Calculated properties

[rVV10] As2 F2 H4 Sn1 in C2/m, no. 12: mean atomic volume = 16 A^3/atom
[DFT (r2SCAN)] O1 Sn3 Zr5 in P6_3/mcm, no. 193, neutral O-site vacancy, O-rich conditions: formation energy E_f = 5.0 eV
[r²SCAN with hybrid band edges] a-Ti0.7Sm0.3O1.85 gate dielectric on 4H-SiC (remark: a learned potential made the glass; 4f levels left out): valence-band offset ΔEv (barrier for holes from the semiconductor into the insulator) = 1.997 eV
[r²SCAN+rVV10] Y2Bi4S9 in P-3c1, at 300 K: κph = 1.6 W/(m K), isotopically pure κph = 1.6 W/(m K), κ_lat (grain size 100 nm) = 1.1 W/(m K), lattice thermal diffusivity αL = 1.1 mm²/s, volumetric heat capacity at constant volume = 1.47 MJ/(m³ K), anharmonic phonon linewidth as a percentage of phonon frequency (weighted by heat capacity) = 4.0
[r²SCAN+U] MgVP2O7 in C2: electric field gradient (EFG) Vzz at magnesium nuclei = 1.07 ×10²¹ V/m², EFG asymmetry parameter η at the Mg site = 0.37, absolute value of the nuclear quadrupole coupling constant of magnesium = 5.12 MHz, max. NQR freq. (Mg) = 1.50 MHz, electric field gradient (EFG) Vzz at vanadium nuclei = 3.27 ×10²¹ V/m², EFG asymmetry parameter η at the V site = 0.15
[r²SCAN with spin–orbit coupling] Mo1 O3 in Cmcm, no. 63, hole-type charge carriers: thermoelectric power at 300 K and a carrier density of 1e+18 cm⁻³ = 726 μV K⁻¹, thermoelectric power at 300 K and a carrier density of 1e+19 cm⁻³ = 528 μV K⁻¹, thermoelectric power at 300 K and a carrier density of 1e+20 cm⁻³ = 330 μV K⁻¹, thermoelectric power at 300 K and a carrier density of 1e+21 cm⁻³ = 136 μV K⁻¹
[DFT (r2SCAN)] monazite-type CaSO4: Fröhlich coupling constant α for electrons = 3.02, electron polaron binding energy Ep = 174 meV, electron polaron effective mass = 0.98 m₀, Fröhlich coupling constant α for holes = 10.6, effective LO phonon energy ħω_LO = 55 meV
[hybrid DFT (HSE06)] TbH2Br in R-3m, electrons: peak τ-scaled power factor σS²/τ at 300 K = 29 ×10¹⁰ W/(m K² s), peak τ-scaled power factor σS²/τ at 600 K = 66 ×10¹⁰ W/(m K² s), peak τ-scaled power factor σS²/τ at 900 K = 91 ×10¹⁰ W/(m K² s)